Simulation summary

Hf3Pd12Zn (space group P4/mmm) | DFT-r2SCAN | computed band gap: 0.0 eV
Mn3N (space group P6322), under biaxial strain of +0.8% in the (10-10) plane | DFT-HSE06 | computed band gap: 0.0 eV
SrPd2GaP (space group I4mm) | DFT-HSE06 | computed band gap: 0.0 eV
wurtzite indium antimonide | DFT-HSE06 | computed band gap: 0.4 eV; vs measured: InSb (sphalerite, F-43m): band gap 0.18 eV (at Γ)
antiperovskite Ca3SbN | DFT-r2SCAN | computed band gap: 0.7 eV
KInTe2 (space group I4/mcm) | DFT-HSE06 | computed band gap: 1.8 eV
Sc3Se2S (space group Immm) | DFT-r2SCAN | computed band gap: 0.0 eV
Ca4N2ClI (space group P-6m2), uniaxial strain ε = -3% along [11-20] | GW (G0W0@r²SCAN) | computed band gap: 3.7 eV
LaCoGe2Si (space group I4mm) | MS-PBEl | computed band gap: 0.0 eV
AuSe4S2Br2 (space group P-1) | DFT-HSE06 | computed band gap: 1.0 eV
Mg2CdZn2O5 (space group I-4m2) | B3PW91 | computed band gap: 3.0 eV
MgZn3S2Se2 (space group Fmm2) | DFT-r2SCAN | computed band gap: 2.4 eV